Sr$_2$Ir(331) [No. 225] was studied in DFT (r2SCAN), where its workfunction equals 2.6 eV.
LaCuW$_2$O$_8$ [No. 2] was studied in DFT (r2SCAN), where its effective hole mass along a direction 8 degrees from the crystallographic b axis equals 2.9 m_e, its hole effective mass at 7° from the a* axis equals 4.1 m_e and its hole effective mass at 9° from the normal to the ab plane equals 18 m_e.
CsRbLi$_2$Zn$_2$S$_4$ [No. 5] was studied in DFT (LDA), where its mixing energy relative to RbLiZnS$_2$ and CsLiZnS$_2$ in the C2/c structure equals 3.829 meV atom⁻¹.
Within DFT-PBEsol, In$_2$Al$_4$As$_3$PSb$_2$ [No. 5] is found to have an empirical-model Hv of 4.665 GPa, a polycrystalline longitudinal sound velocity of 4.809 km/s, a transverse sound velocity v$_t$ of the polycrystalline aggregate of 2.632 km/s and a Debye temperature from elastic wave velocities of 295.1 K.
Sc3As2 [R-3m] was studied in hybrid DFT (HSE06), where its c$_{33}$ equals 133.8 GPa, its c$_{44}$ equals 22.21 GPa, its Poisson's ratio (Voigt–Reuss–Hill average) equals 0.322, its polycrystalline longitudinal sound velocity equals 5.135 km/s, its transverse sound velocity v$_t$ of the polycrystalline aggregate equals 2.632 km/s and its Debye temperature from elastic wave velocities equals 309.7 K.
HfNbMn$_3$Al(10$\bar{1}$2) [No. 186] was studied in DFT (r2SCAN), where its surface energy σ equals 2.4 J m-2.
Within hybrid DFT (HSE06), Y$_2$ZnAl [No. 38] is found to have a lowest optical phonon frequency at Γ (imaginary shown as negative) of 117.3 1/cm.
Within r²SCAN+rVV10, Ca$_2$ZnSbP [No. 11] is found to have an E_above_hull of 44 meV atom⁻¹, a cohesive energy E$_c$ of 3.50 eV atom⁻¹, a density ρ of 3.77 g/cc and an E$_{form}$ (SOC) of -1.013 eV atom⁻¹.
LiPdIn$_2$ [No. 225] was studied in DFT (r2SCAN), where its CIE 1976 lightness equals 81, its redness (a*) equals 0.00, its CIELAB b* equals -8 and its chroma C* equals 8.
ordered MgTe$_{0.25}$Se$_{0.75}$ [No. 221] (-2% (111) biaxial strain) was studied in hybrid DFT (HSE06), where its lowest optical phonon frequency at Γ (imaginary shown as negative) equals 57.38 1/cm.
Within DFT (r2SCAN), Sc$_2$Zr [No. 63] is found to have a plasma frequency ω$_p$ of 2.83 eV, a v$_F$,rms of 2.47 ×10⁵ m/s, a ρ·λ of 16.2 ×10⁻¹⁶ Ω m², an ω$_p$,min of 2.09 eV, a maximum plasma frequency of 3.58 eV and a ρλ product along the best axis of 10.2 ×10⁻¹⁶ Ω m².
Ta$_4$MoC$_4$ [No. 87] was studied in DFT (r2SCAN) (remark: metallic, and in good metals electrons carry most of the heat), where its Pugh ratio (K/G) equals 1.49, its longitudinal sound velocity equals 6.41 km/s, its sound velocity v$_T$ (shear mode) equals 3.81 km/s, its Debye sound velocity v$_D$ equals 4.22 km/s, its Debye temperature (Θ$_D$) equals 550 K and its theoretical minimum κ$_L$ equals 1.5 W/m·K.
The (100) surface of Fe(SeO3)F [P21/c] (ending in O over FeO) was studied in r²SCAN+U, where its local magnetic moment of the topmost Fe atoms equals 3.76 Bohr magnetons.
Ba$_2$Cu$_3$O$_4$Cl$_2$ [No. 139] was studied in revPBE+D3, where its magnetization M equals 0.1 Bohr magnetons per atom.
Sr$_2$Ga$_2$TaSbO$_{10}$ [No. 13] was studied in DFT (r2SCAN), where its shear modulus equals 39 GPa and its elastic modulus equals 106 GPa.
Fe$_2$Mo$_2$O$_9$ [No. 36] was studied in r²SCAN+U, where its largest atomic magnetic moment equals 3.67 Bohr magnetons, its saturation magnetization equals 0.00 T and its energetic preference for ferromagnetism over the lowest-lying alternative ordering equals -169 meV per magnetic atom.